MACE-MPA-0 (machine-learned potential) gives cubic F3MnNa (Pm-3m, no. 221) (remark: not the ground state) a unit-cell volume (5 atoms) of 74.64 Å³.